DFT results

Within r2SCAN, against HSE06's band edges, Ga on Te's site in alpha-TeO2 (P41212) is found to have a peak of the defect's emission of 2.69 eV and a defect's classical barrier to capture of 1.57 eV.